Computed values

[DFT-r2SCAN] orthorhombic Ta5Si in Cmmm, orthorhombic: plasma energy = 3.8 eV, root mean square Fermi speed = 0.43 ×10⁶ m/s, states of both spins at Fermi level = 0.51 per eV per atom, electron phonon coupling lambda = 0.44, transport electron phonon coupling = 0.43, phonon energy below which half of the transport coupling lies = 14 meV
[r2SCAN+rVV10] Cu(111)/rutile-structured TiO2(100) (remark: this method failed a lab check: a work of adhesion's change between two substrates): contact angle = 129 degrees
[DFT-r2SCAN] orthorhombic Th2Co2Tl in Cmmm, orthorhombic: bulk modulus = 98 GPa
[r2SCANh] In14Ga13Sn2P27 in Pm: net magnetic moment = 0.00 μB per atom
[BLYP] orthorhombic ordered Sr0.5Ca0.5PtAl3 in Amm2, orthorhombic: formation energy = -0.88 eV per atom
[DFT-r2SCAN] AsPO5 in P212121: nearest neighbours (P–O) = 1.53 Å, nearest neighbours (As–O) = 1.76 Å
[DFT-r2SCAN] Cs2LiCr(CN)6 in P21/c: largest spin moment within a sphere = 2.24 μB, mean spin splitting in the top 1 eV of filled states = 0.001 eV, mean spin splitting in the bottom 1 eV of empty states = 0.00 eV, best other order less best altermagnet = 0.2 meV per magnetic atom
[DFT-r2SCAN] orthorhombic MnIrSi(001) slab in Pnma, orthorhombic: surface energy = 2.04 J/m²
[HISS] monoclinic In4AlGaN6 in Pm, monoclinic: volume = 13.5 Å³ per atom
[DFT-r2SCAN] non-crystalline W53B37N5Ta5 (remark: a learned potential made the glass): harmonic heat capacity (100 K) = 0.0980 J/(g K), harmonic heat capacity (150 K) = 0.128 J/(g K), harmonic heat capacity (200 K) = 0.151 J/(g K), harmonic heat capacity (250 K) = 0.167 J/(g K), harmonic heat capacity (300 K) = 0.179 J/(g K), harmonic heat capacity (400 K) = 0.195 J/(g K)
[DFT-r2SCAN] orthorhombic Ba2Pd3 in Cmcm, orthorhombic: density = 7.10 g/cm³, energy above competing phases = 80 meV/atom, cohesive energy = 3.82 eV/atom, states at Fermi level = 0.19 per eV per atom
[DFT-r2SCAN] monoclinic Hf4InN in P2/m, monoclinic: interband ε2 (3 eV) = 13, interband ε2 (5 eV) = 8.0
[DFT-r2SCAN] monoclinic NbMo3Co4Si4 in Pm, monoclinic: density = 8.027 g/cm³, mean distance to the nearest neighbour = 2.347 Å, lattice constant a = 6.081 Å, lattice constant b = 3.583 Å, lattice constant c = 6.920 Å, β of the conventional cell = 90.37 °
[r2SCAN + spin-orbit coupling] monoclinic Bi2ZnO4 in C2/m, monoclinic, free carriers (electrons): highest power factor over relaxation time (300 K) = 7.2 ×10¹⁰ W/(m K² s), highest power factor over relaxation time (600 K) = 16 ×10¹⁰ W/(m K² s), highest power factor over relaxation time (900 K) = 26 ×10¹⁰ W/(m K² s)
[r2SCAN+U and HSE06] Nb4VO12 in P1: strongest infrared line = 508 cm-1, strongest infrared line's intensity = 2300 km/mol, total infrared intensity = 33730 km/mol, highest polar longitudinal frequency = 976 cm-1
[DFT-r2SCAN] orthorhombic MgMnVS4 in Imm2, orthorhombic: net magnetic moment = 0.86 μB per atom